MACE-MPA-0 (machine-learned potential) gives Ir2RuTi (P4/mmm, No. 123) a cell volume V (4 atoms) of 58.11 Å³.
GGA-PBEsol gives orthorhombic barium fluoride a cell volume V of 209.9 Å³, a number of formula units Z of 4 and a volume per atom of 17.49 Å³.
PET-OMat-S (machine-learned potential) predicts that AlB2-type molybdenum diboride has a cell volume V (3 atoms) of 26.39 Å³.
HSE12 predicts that Mg2Pd3Sn (C2/m) has a cell volume V of 196.8 Å³ and a number of formula units Z of 2.
r2SCAN+rVV10 gives Ge2WO2F6 (Pc) a cell volume V (Z = 2) of 317.9 Å³.
MACE-MPA-0 (machine-learned potential) gives Al2PAs (P4/mmm, No. 123) a cell volume V of 68.94 Å³ and a number of formula units Z of 1.
r²SCAN gives Ni6Mg3Si2 (Im-3m, No. 229) a cell volume V (44 atoms) of 586.5 Å³.
EAM (force field) predicts that Al5Pt2Ti (P2/m, No. 10) has a cell volume V of 126.0 Å³, a number of formula units Z of 1 and a volume per atom of 15.74 Å³.